Calculated properties

Crystal	Space group	Theory	Result
EuNiGe	P2_1/c, monoclinic	r2SCAN	d ln M/d ln V 0.01; bulk modulus B 60.6 GPa
Li4Sr3SnPbN6	Cm	PBEsol	wavenumber of the lowest-lying optical phonon at the Brillouin zone centre (negative if imaginary) -39.64 1/cm